[DFT-r2SCAN] Na3Sc2PuS6 [C2/m]: formation energy per atom = -1.98 eV atom⁻¹
[r2SCAN+rVV10] InCrS3 [Cmc21, No. 36]: Weiss temperature θ_W = 88 K
[r2SCAN + SOC] SrCuScSeS2 [Cmcm, No. 63], electrons (remark: The undoped crystal's own electrons and holes change the coefficient by 10 μV/K or more up to 10¹⁸ per cm³ at 900 K, and the second set's often at heavier doping and lower temperature too. Those values hang on the gap, and on giving electrons and holes the same relaxation time. r2SCAN usually makes a gap too narrow. HSE06 gives these bands a gap of 1.68 eV): highest power factor normalised by the relaxation time at room temperature = 5.4 ×10¹⁰ W/(m K² s), highest power factor normalised by the relaxation time at 600 K = 16 ×10¹⁰ W/(m K² s), highest power factor normalised by the relaxation time at 900 K = 28 ×10¹⁰ W/(m K² s)
[DFT-r2SCAN] BaY2CuO5 [Pnma], (001) surface, ending in Ba over O: specific surface energy = 1.22 J m-2